Compound	Symmetry	Method	Result
AlScAg2Te4	I-4, no. 82	r²SCAN and r²SCAN+rVV10	refractive indices for light polarised (across c) 2.779; refractive indices for light polarised (along c) 2.773
V2TlRbO6	C2/c, no. 15	r2SCAN meta-GGA	energy above hull 20 meV/atom; cohesive energy 5.23 eV/atom; density 4.43 g/cm³; formation energy with spin-orbit coupling -2.289 eV/atom